First-principles data

Ti$_{6}$CuN$_{4}$ (space group Cmcm, orthorhombic) was studied in r2SCAN, where its electric field gradient (EFG) V$_{zz}$ at copper nuclei equals -2.16 ×10²¹ V/m², its Cu-site field-gradient asymmetry parameter equals 0.67, its modulus of the copper nuclear quadrupole coupling e²Qq/h equals 11.5 MHz and its highest ν$_{NQR}$(Cu) equals 6.17 MHz. Within r2SCAN, InGaAsSb (space group P3m1, trigonal) is found to have a lowest ω$_{opt}$(Γ) (< 0 if imaginary) of 27.46 cm^-1. Within r2SCAN, Pt$_{4}$TiLa$_{2}$Si$_{3}$ (space group P$\bar{4}$m2, tetragonal) is found to have a mean net atomic charge of La from Bader analysis of 1.59 e, a mean net atomic charge of Ti from Bader analysis of 1.37 e, a mean net atomic charge of Pt from Bader analysis of -1.58 e and a mean net atomic charge of Si from Bader analysis of 0.59 e. TlAuAg$_{2}$Mg$_{2}$Sc$_{2}$ (space group P$\bar{4}$m2, tetragonal) was studied in r2SCAN, where its number of electrons in occupied 3d states per Sc atom equals 2.0, its mean energy of the filled scandium 3d states measured from the Fermi level equals -1.84 eV, its number of electrons in occupied 4d states per Ag atom equals 9.8, its mean energy of the filled silver 4d states measured from the Fermi level equals -5.24 eV, its number of electrons in occupied 5d states per Au atom equals 9.7 and its mean energy of the filled gold 5d states measured from the Fermi level equals -5.01 eV. Within r2SCAN, the (110) surface plane of Al$_{20}$Cr$_{2}$La (space group Fd$\bar{3}$m, cubic) (outermost layer half a plane of CrAl, subsurface 2 Al) is found to have an isotropic surface stress f (tensile positive) of 1.7 N/m. In$_{2}$PtPdCa (space group P4/nmm, tetragonal) was studied in r2SCAN, where its ρλ product along the least favorable axis equals 25.3 ×10⁻¹⁶ Ω m². Within HSE06, HfSH$_{2}$ (space group R3m, rhombohedral) is found to have a lowest ω$_{opt}$(Γ) (< 0 if imaginary) of 255.1 cm^-1. Sn$_{3}$As$_{4}$ (space group C2/m, monoclinic) was studied in r²SCAN+rVV10, where its calculated E$_{gap}$ equals 0.00 eV. Within r²SCAN+rVV10, C$_{8}$H$_{11}$NO$_{2}$S (space group P$\bar{1}$, triclinic) is found to have a calculated E$_{gap}$ of 4.23 eV. Within r2SCAN, Zn$_{5}$AuY$_{2}$ (space group Cmcm, orthorhombic) is found to have a number of electrons in occupied 4d states per Y atom of 2.5, a mean energy of the filled yttrium 4d states measured from the Fermi level of -2.22 eV, a number of electrons in occupied 5d states per Au atom of 9.6, a mean energy of the filled gold 5d states measured from the Fermi level of -5.00 eV, a number of electrons in occupied 3d states per Zn atom of 10 and a mean energy of the filled zinc 3d states measured from the Fermi level of -7.48 eV. Within r2SCAN, La2Ni4ZnSn3 (space group P-4m2) is found to have a density of states at the Fermi level with spin-orbit coupling of 0.68 per eV per atom. Hg2Zn3SeTe4 (space group R3m) was studied in PBEsol, where its compression modulus equals 48 GPa. C (space group Fd-3m) was studied in r2SCAN, where its thermal-expansion term (dE_g/dT)_TE at 300 K equals -0.01 meV/K, its zero-point lattice expansion (ZPLE) contribution to the band gap ZPR equals -30 meV and its ΔE$_{g}$(300 K) from thermal expansion (incl. zero-point) equals -31 meV. Within vdW-DF2, Ge substituting for O (next to 1 Zr) in Ruddlesden-Popper Ba2ZrO4 (space group I4/mmm) (1 in 20) (remark: doubtful: it includes the strain energy of another functional's geometry) is found to have a substitution energy E$_{sub}$ of 8.56 eV. Within r2SCAN, IrLiCs$_{3}$O$_{4}$ (space group C2/c, monoclinic) is found to have an electric field gradient (EFG) V$_{zz}$ at lithium nuclei of -0.159 ×10²¹ V/m², a Li-site field-gradient asymmetry parameter of 0.05, a modulus of the lithium nuclear quadrupole coupling e²Qq/h of 0.154 MHz and a highest ν$_{NQR}$(Li) of 0.077 MHz. Within r²SCAN+U, RuMn$_{2}$Ba$_{3}$O$_{9}$ (space group R3m, rhombohedral) is found to have a formation energy per atom of -2.39 eV per atom.